Simulation summary

[MACE-MPA-0 (machine-learned potential)] CuScSe₂ in P-42₁m: bulk modulus = 63 GPa
[HSE06] Cs(NH3)2Te in C2/c: calculated band gap with spin-orbit coupling = 0.00 eV